We ran r²SCAN+rVV10 shifted to the HSE06 gap on rhombohedral CsNa2BiCl6 in R3, No. 146 and found that its direct absorption onset at α = 1 μm⁻¹ is 5.18 eV, its calculated absorption edge offset above Eg is 0.16 eV, its direct absorption onset at α = 10 μm⁻¹ is 5.18 eV, its direct absorption coefficient at 589 nm is 0.00 per μm and its ideal PCE at 0.5 μm absorber thickness (direct transitions only) is 0.0 %.
When L21 Ni2MnGa is calculated with DFT (r2SCAN), the volume is 12 Å³ per atom.
When tetragonal LiSrN in P42/mmc, No. 131 (at 600 kelvin) is calculated with DFT (r2SCAN), the phonon frequency at 50% of cumulative κ_lat (grain size 100 nm) is 94 1/cm and the phonon frequency at 90% of cumulative κ_lat (grain size 100 nm) is 325 1/cm.
When trigonal NaSnMoF6 in P-31c, No. 163 is calculated with hybrid DFT (HSE06), the calculated min. direct gap is 3.88 eV.
When a hexagonal NbN (10-10)/SrSnO3 (010) stack is calculated with r²SCAN+rVV10, the shortest interatomic distance across the interface is 2.15 Å and the interfacial dipole is 0.842 eV.
We ran DFT (r2SCAN) on NbNiCu in P-6m2 and found that its shear modulus is 68.7 GPa, its tensile modulus is 185 GPa, its negative ratio of transverse to axial strain is 0.35, its density is 9.06 g/cm³, its bulk modulus −V(∂P/∂V) is 199 GPa and its universal anisotropy index A^U is 0.55.
When VRh3 (110) on top of AlSb (110) is calculated with r²SCAN+rVV10 with HSE06 band edges (remark: this method failed a lab check: a barrier's change between two metals on one substrate), the ΦBn is 1.01 eV and the ΦBp is 0.55 eV.
We ran DFT-PBEsol on Hf4AgHgN2 in P-6m2 (1 + 1 superlattice) and found that its density of states N(E) averaged over approximately EF ± 0.4 eV is 0.448 states/eV per atom, its Voigt–Reuss–Hill shear modulus is 63.48 GPa, its polycrystalline Young's modulus (Hill) is 168.4 GPa, its maximum zone-centre vibrational frequency of the computational cell is 541.8 1/cm, its polycrystalline Poisson's ratio ν (Hill average) is 0.327 and its polycrystalline longitudinal sound velocity is 4.250 km/s.
When rhombohedral Ba2Pd7 in R-3m, No. 166 is calculated with DFT (r2SCAN), the D(EF) is 0.73 per eV per atom.
We ran DFT (r2SCAN) on the (100) surface of AgGaI4 in I-4 and found that its surface energy per unit area is 0.1 J m-2.
When a native oxygen interstitial (O_{i}) in zircon-type holmium(III) arsenate is calculated with r²SCAN with HSE06 band edges, the zero-phonon line (ZPL) for hole capture at q = -1 is 3.10 eV, the Franck–Condon shift for hole capture at charge -1 is 2.07 eV, the average vibrational quantum for hole capture by a center of charge -1 is 32 meV, the lower bound on the electron–phonon coupling strength (Huang–Rhys S) for hole capture at defect charge -1 is 64.5, the crossing-point barrier for nonradiative multiphonon hole capture by the center in charge state -1 is 0.13 eV and the Eem (radiative h⁺ capture, initial charge -1) is 1.03 eV.
We ran r²SCAN+U on trigonal NiU2O6 in P321, No. 150 and found that its net spin moment is 0.1 μB per atom.